Calculated properties

## HfPdAg [Cmcm]
r²SCAN results
reflectance at a wavelength of 450 nm: 44 %
reflectance at a wavelength of 550 nm: 44 %
reflectance at a wavelength of 633 nm: 42 %
reflectance at a wavelength of 650 nm: 41 %

## SrScAs [I4/mmm]
r2SCAN+rVV10 results
reflectance at a wavelength of 450 nm: 35 %
reflectance at a wavelength of 550 nm: 29 %
reflectance at a wavelength of 633 nm: 21 %
reflectance at a wavelength of 650 nm: 21 %

## Hg3Tl4S2 [C2/m]
r2SCAN+rVV10 results
reflectance at a wavelength of 450 nm: 50 %
reflectance at a wavelength of 550 nm: 46 %
reflectance at a wavelength of 633 nm: 46 %
reflectance at a wavelength of 650 nm: 45 %

## Ti3Zn [Pm-3n]
r²SCAN results
reflectance at a wavelength of 450 nm: 59 %
reflectance at a wavelength of 550 nm: 64 %
reflectance at a wavelength of 633 nm: 65 %
reflectance at a wavelength of 650 nm: 65 %

## La2Pd4Zn5 [Fmmm]
r²SCAN results
reflectance at a wavelength of 450 nm: 49 %
reflectance at a wavelength of 550 nm: 49 %
reflectance at a wavelength of 633 nm: 58 %
reflectance at a wavelength of 650 nm: 60 %

## Ca2YScS4 [P2/m]
r²SCAN results
reflectance at a wavelength of 450 nm: 6 %
reflectance at a wavelength of 550 nm: 12 %
reflectance at a wavelength of 633 nm: 37 %
reflectance at a wavelength of 650 nm: 42 %

## Ba2In7Si [P-4m2]
r²SCAN results
reflectance at a wavelength of 450 nm: 63 %
reflectance at a wavelength of 550 nm: 58 %
reflectance at a wavelength of 633 nm: 59 %
reflectance at a wavelength of 650 nm: 59 %

## MgMoFe4 [F-43m]
r²SCAN results
reflectance at a wavelength of 450 nm: 61 %
reflectance at a wavelength of 550 nm: 61 %
reflectance at a wavelength of 633 nm: 53 %
reflectance at a wavelength of 650 nm: 53 %

## Sr2PtGa7 [P-4m2]
r²SCAN results
reflectance at a wavelength of 450 nm: 58 %
reflectance at a wavelength of 550 nm: 62 %
reflectance at a wavelength of 633 nm: 59 %
reflectance at a wavelength of 650 nm: 58 %

## Tb4PtGa12 [Im-3m]
r²SCAN results
reflectance at a wavelength of 450 nm: 62 %
reflectance at a wavelength of 550 nm: 60 %
reflectance at a wavelength of 633 nm: 61 %
reflectance at a wavelength of 650 nm: 61 %

## Sc6O5N [C2/m]
r²SCAN results
reflectance at a wavelength of 450 nm: 75 %
reflectance at a wavelength of 550 nm: 85 %
reflectance at a wavelength of 633 nm: 89 %
reflectance at a wavelength of 650 nm: 89 %

## LaIr3Ga2 [P6/mmm]
r²SCAN results
reflectance at a wavelength of 450 nm: 53 %
reflectance at a wavelength of 550 nm: 59 %
reflectance at a wavelength of 633 nm: 61 %
reflectance at a wavelength of 650 nm: 62 %

## Ca4Au5Ge2 [P2/m]
r²SCAN results
reflectance at a wavelength of 450 nm: 46 %
reflectance at a wavelength of 550 nm: 51 %
reflectance at a wavelength of 633 nm: 53 %
reflectance at a wavelength of 650 nm: 53 %

## BaCa2Zn [P4mm]
r²SCAN results
reflectance at a wavelength of 450 nm: 46 %
reflectance at a wavelength of 550 nm: 65 %
reflectance at a wavelength of 633 nm: 68 %
reflectance at a wavelength of 650 nm: 68 %

## AgBi2SnSe4 [P2/m]
r2SCAN+rVV10 results
reflectance at a wavelength of 450 nm: 62 %
reflectance at a wavelength of 550 nm: 59 %
reflectance at a wavelength of 633 nm: 57 %
reflectance at a wavelength of 650 nm: 56 %

## Ca2NiRhSn2 [Pmc21]
r²SCAN results
reflectance at a wavelength of 450 nm: 48 %
reflectance at a wavelength of 550 nm: 41 %
reflectance at a wavelength of 633 nm: 52 %
reflectance at a wavelength of 650 nm: 54 %